* a-Hf₃₃.₃₃O₆₆.₆₇, Si dopant on a Hf site, mean over sites: HSE (remark: this method missed its lab check; a learned potential made the glass; only 2 of 6 sites gave a value) ε_vert(-1→0) − E_VBM 2.27 eV, vertical transition level (-1 → 0), depth below the conduction band minimum 3.27 eV
* a-Si₄₀N₄₀O₂₀, Cd dopant on a Si site, mean over sites: HSE (remark: this method missed its lab check in oxides; a learned potential made the glass; only 2 of 6 sites gave a value) ε_vert(-2→-1) − E_VBM 0.83 eV, vertical transition level (-2 → -1), depth below the conduction band minimum 4.13 eV